DFT results

Within DFT (r2SCAN), Sm3FeGaS7 (P63) (remark: 4f levels left out) is found to have a formation energy relative to the convex hull of 3 meV atom⁻¹, a crystal density of 5.19 g/cm3 and a net magnetisation without the 4f contribution of 0.00 μB per formula unit.
Within r2SCAN+U, perovskite MnVO3 is found to have a formation energy relative to the convex hull of 57 meV atom⁻¹ and a crystal density of 5.11 g/cm3.
Within r2SCAN+rVV10, Pbca HfO2(010) on P-3m1 La2O3(01-11) is found to have a work of interfacial separation of 2.01 J/m², a minimum distance across the interface d_min of 1.99 Å and an interface dipole Δ of 1.96 eV.
SrPdF4 (I4/mcm, no. 140) (at 300 kelvin) was studied in DFT (r2SCAN), where its lattice thermal conductivity along the a axis equals 4.9 W m-1 K-1, its κ_ph ∥ b equals 4.9 W m-1 K-1 and its lattice thermal conductivity along the c axis equals 6.4 W m-1 K-1.
SrGa2SnO6 (R-3, no. 148) (at 600 kelvin) was studied in DFT (r2SCAN), where its lattice thermal conductivity along the a axis equals 3.7 W m-1 K-1, its κ_ph ∥ b equals 3.7 W m-1 K-1 and its lattice thermal conductivity along the c axis equals 1.9 W m-1 K-1.
Zr3CoN (Cmcm, no. 63) was studied in DFT (r2SCAN), where its distance between the nearest zirconium and nitrogen atoms equals 2.28 Å and its distance between the nearest zirconium and cobalt atoms equals 2.63 Å.
Within DFT (r2SCAN), LaMgSn2 (I-42m, no. 121) is found to have a shear modulus μ of 37.4 GPa, an E-modulus of 92.1 GPa, a Poisson's ratio of 0.23, a crystal density of 6.05 g/cm3, a bulk modulus of 57.4 GPa and a universal anisotropy factor A_U of 0.11.
Within hybrid DFT (HSE06), Hf5Nb3In4 (Cm, no. 8) (remark: doubtful: the cell and its end members may not have kept one structure) is found to have a ΔE_mix vs. Cmcm Nb2In and Cmcm Hf2In of 18.18 meV atom⁻¹.
FeAg2Cu3Sn6 (P3m1, no. 156) was studied in DFT (r2SCAN), where its crystal density equals 8.053 g/cm3, its ⟨d_NN⟩ equals 2.649 Å, its lattice parameter a equals 4.197 Å, its unit-cell parameter c equals 15.88 Å and its average Fe-site bond length (8 nearest neighbors) equals 2.681 Å.
Within SevenNet-l3i5 (machine-learned potential), PtCo3Ga4 (R3, no. 146) is found to have an arithmetic mean of the Voigt and Reuss shear moduli of 51.08 GPa, a VRH-averaged elastic modulus E of 137.9 GPa, a C11 of 211.8 GPa, a C12 of 115.0 GPa, a C13 of 121.7 GPa and a C33 of 240.7 GPa.
Within DFT (r2SCAN), Heusler ScCu2Al is found to have a stiffness coefficient c11 of 168 GPa, a stiffness coefficient c12 of 94.2 GPa and a stiffness coefficient c44 of 76.3 GPa.
Within r2SCAN+rVV10, molybdenum dibromide dioxide (MoO2Br2) (Pmm2, no. 25) is found to have an electron effective mass along the a axis of 1.0 m₀, an electron effective mass along b of 2.3 m₀ and an electron m* (∥ c) of 26 m₀.